Calculated properties

compound & symmetry & functional & remark & result \\
\hline
orthorhombic Nb$_{3}$Co$_{3}$Pt$_{2}$ & Pmm2 & DFT (r2SCAN) & doubtful & cell volume (Z = 1) 119.2 Å³ \\
hexagonal cadmium(II) telluride & - & DFT-LDA & - & cell volume V 134.3 Å³; number of atoms in the cell 4 \\
tetragonal MgHgS$_{2}$ & P-4m2 & r²SCAN+rVV10 & - & cell volume 95.80 Å³; number of formula units Z 1 \\
monoclinic TaWRu$_{4}$Ir$_{2}$ & C2/m & MS-PBEl & - & unit cell volume (Z = 2) 228.3 Å³ \\
La4AgGa3 & P4/mmm & DFT (r2SCAN) & - & unit-cell volume 217.5 Å³; number of atoms in the cell 8 \\
rhombohedral antimony arsenide (SbAs) & R3m & r²SCAN+rVV10 & - & unit cell volume (hexagonal axes) 155.2 Å³; number of atoms in the cell 6 \\
CaZn2SeO6 & R3 & r²SCAN+D3(BJ) & - & unit cell volume (hexagonal axes) 326.8 Å³; number of formula units Z 3 \\
trigonal RbLiCdF$_{6}$ & P312 & vdW-DF-C09 & - & cell volume V (9 atoms) 150.7 Å³; volume per atom 16.75 Å³ \\
triclinic TlCoCl$_{4}$ & P-1 & r²SCAN+U+rVV10 & - & unit cell volume (Z = 2) 333.1 Å³; volume per atom 27.76 Å³ \\
monoclinic CuVF$_{8}$ & P2$_{1}$ & r²SCAN+U & - & cell volume V (Z = 2) 259.2 Å³ \\
hexagonal TaCo$_{6}$Ge$_{6}$ & P6/mmm & DFT-LDA & - & cell volume (Z = 1) 160.1 Å³ \\
K2PbPCl & Cmmm & SevenNet-l3i5 (machine-learned potential) & doubtful: it relaxed to a cell whose proportions differ from the given one's by over 8% & volume of the conventional unit cell 348.8 Å³; number of formula units Z 2 \\
Ni3B & Pnma & DFT (r2SCAN) & - & cell volume V (16 atoms) 146.6 Å³ \\
orthorhombic TiNb$_{2}$B & Cmcm & DFT (r2SCAN) & - & volume of the conventional unit cell (16 atoms) 230.7 Å³ \\
trigonal Be$_{2}$Br$_{3}$F & P-31m & DFT (PBEsol) & - & conventional cell volume 289.0 Å³; number of formula units Z 2; volume per atom 24.08 Å³ \\
triclinic AlSb$_{2}$Se$_{2}$Br$_{5}$ & P-1 & r²SCAN+D4 & - & unit cell volume (20 atoms) 668.8 Å³ \\
SrSnS2F & P4/nmm & PET-MAD-S 1.6 (machine-learned potential) & - & unit cell volume (Z = 2) 215.3 Å³ \\
wurtzite MgTe & P63mc & DFT (r2SCAN) & - & volume of the unit cell (4 atoms) 135.3 Å³ \\
monoclinic ordered Sr$_{0.5}$Ca$_{0.5}$Se$_{2}$ & C2/m & DFT (PBEsol) & - & unit cell volume (12 atoms) 329.4 Å³; volume per atom 27.45 Å³ \\
TiVMo2N4 & P2/m & PET-OMat-S (machine-learned potential) & - & volume of the unit cell 77.36 Å³; number of formula units Z 1; volume per atom 9.669 Å³ \\
tetragonal Mn$_{2}$NiGa$_{3}$ & P4/mmm & DFT (PBEsol) & - & conventional cell volume 74.57 Å³; number of formula units Z 1; volume per atom 12.43 Å³ \\
orthorhombic TaMoN$_{2}$ & Pmm2 & hybrid DFT (HSE06) & - & cell volume (4 atoms) 41.10 Å³ \\
hexagonal TaSn$_{2}$ & P6$_{2}$22 & DFT (PBEsol) & - & unit-cell volume 181.8 Å³; number of formula units Z 3 \\
tetragonal TaV$_{2}$C$_{3}$ & P4/nmm & DFT (PBEsol) & - & unit cell volume 115.3 Å³; number of formula units Z 2 \\